DFT results

Nb3Ge2Sn (P3m1) was studied in r2SCAN+SOC, where its unit-cell volume (12 atoms) equals 260.9 Å³.